First-principles data

r2SCAN gives GdAl₃ (R3̄m, rhombohedral) an E_hull of 11 meV per atom, a cohesion energy of 4.14 eV atom⁻¹, a total DOS at the Fermi energy of 0.33 per eV per atom, a Sommerfeld constant without mass enhancement of 3.08 mJ/(mol K²) and a crystal density of 5.04 g/cm³. In the lab, GdAl3 (hexagonal, P63/mmc) shows a density of 4.96 g/cm³.
r2SCAN gives CaNiGa₄ (Cmcm, orthorhombic) an E_hull of 42 meV per atom, a cohesion energy of 3.46 eV atom⁻¹, a total DOS at the Fermi energy of 0.31 per eV per atom, a Sommerfeld constant without mass enhancement of 4.38 mJ/(mol K²) and a crystal density of 6.10 g/cm³.